DFT results

| compound | space group | system | experiment | functional | remark | result |
|---|---|---|---|---|---|---|
| LaGa3SnS7 | P2_1/c | - | - | DFT (r2SCAN) | - | average partial charge on lanthanum by Bader partitioning 2.02 e; average partial charge on gallium by Bader partitioning 1.33 e; average partial charge on tin by Bader partitioning 1.13 e; average partial charge on sulfur by Bader partitioning -1.02 e |
| C8H20Cl4N2Pb | P2_1/c | N-site vacancy | - | r2SCAN+rVV10 with HSE06 band edges | further charges may be stable; By its imaginary polar vibration the perfect crystal would distort at 0 K, and these numbers are for the undistorted form | (+/−) transition level above the valence band 0.89 eV; (+/−) transition level below the conduction band 3.00 eV |
| Li2CaSiS4 | I-42m | - | - | PET-MAD-S 1.6 (machine-learned potential) | - | mean atomic volume 19.3 A^3/atom |
| Ta3Cu | Pm-3n | - | - | DFT-LDA | - | lowest optical phonon frequency at Γ (imaginary shown as negative) 72.42 cm⁻¹ |
| NiO | Fm-3m | - | C44 = 105 GPa | hybrid DFT (HSE06) | - | second-order elastic constant C33 390 GPa; second-order elastic constant C44 93.3 GPa; second-order elastic constant C66 93.3 GPa |
| Ba2SrIn2 | P4/mbm | - | - | DFT (r2SCAN) | - | magnetisation μ0M 0.010 T; DOS spin polarization at EF -13 % |
| Y4GaAlO | Cmcm | - | - | DFT (r2SCAN) | - | abs. cross section per particle volume (small sphere in water, 400–700 nm) 23 μm²/μm³; abs. cross section per particle volume (small sphere in water, 700–1350 nm) 5.8 μm²/μm³ |
| CsHf3B9 | P-3m1 | - | - | DFT (r2SCAN) | - | mean atomic volume 17.9 A^3/atom |